DFT results

r2SCAN meta-GGA gives SiO₂ (Imma) an average QTAIM charge of Si of 3.38 e and an average QTAIM charge of O of -1.69 e.
r²SCAN+U+rVV10 gives In4Ti3Br12 (Cm) an average QTAIM charge of In of 0.76 e, an average QTAIM charge of Ti of 1.68 e and an average QTAIM charge of Br of -0.67 e.
r2SCAN meta-GGA predicts that Y₂InN (P6₃/mmc) has an average QTAIM charge of Y of 1.66 e, an average QTAIM charge of In of -1.27 e and an average QTAIM charge of N of -2.05 e.
r2SCAN meta-GGA predicts that YB2C2 (I4/mcm) has an average QTAIM charge of Y of 1.86 e, an average QTAIM charge of B of 1.72 e and an average QTAIM charge of C of -2.65 e.
r2SCAN meta-GGA predicts that HgZn₂TeO₆ (C2/c) has an average QTAIM charge of Hg of 1.10 e, an average QTAIM charge of Zn of 1.36 e, an average QTAIM charge of Te of 3.41 e and an average QTAIM charge of O of -1.21 e.
r²SCAN+rVV10 predicts that C₆H₁₈Cl₄N₂Pd (P-1) has an average QTAIM charge of N of -1.12 e, an average QTAIM charge of H of 0.18 e, an average QTAIM charge of Pd of 0.68 e, an average QTAIM charge of C of 0.11 e and an average QTAIM charge of Cl of -0.57 e.
r2SCAN meta-GGA predicts that CaMg₈Pd₄ (I4/mmm) has an average QTAIM charge of Ca of 1.33 e, an average QTAIM charge of Mg of 1.30 e and an average QTAIM charge of Pd of -2.92 e.
r2SCAN meta-GGA predicts that CaY₂Mg₅ (I4/mmm) has an average QTAIM charge of Ca of 1.17 e, an average QTAIM charge of Y of 0.92 e and an average QTAIM charge of Mg of -0.60 e.
r2SCAN meta-GGA predicts that Mn₂PdPt₉ (P4/mmm) has an average QTAIM charge of Mn of 1.14 e, an average QTAIM charge of Pd of 0.17 e and an average QTAIM charge of Pt of -0.27 e.
r2SCAN meta-GGA predicts that AgInF₄ (C2/c) has an average QTAIM charge of Ag of 0.82 e, an average QTAIM charge of In of 2.19 e and an average QTAIM charge of F of -0.75 e.
r2SCAN meta-GGA gives V₂Cr₃Ge (P6₃/mmc) an average QTAIM charge of V of 0.83 e, an average QTAIM charge of Cr of -0.18 e and an average QTAIM charge of Ge of -1.13 e.
r2SCAN meta-GGA predicts that ScZrRhZn (F-43m) has an average QTAIM charge of Sc of 1.56 e, an average QTAIM charge of Zr of 1.43 e, an average QTAIM charge of Rh of -2.10 e and an average QTAIM charge of Zn of -0.89 e.